Simulation summary

Sr2P4O12·6H2O (P-1) by r2SCAN shifted to the HSE06 gap -> onset of direct absorption at 1 per μm 7.91 eV, computed onset above band gap 0.52 eV, onset of direct absorption at 10 per μm 9.18 eV, direct absorption at 589 nm 0.00 per μm, efficiency of an ideal solar cell 0.5 μm thick by direct absorption 0.0 %